First-principles data

CsNi2P2 (I4/mmm) by r²SCAN => cell volume (Z = 2) 209.7 Å³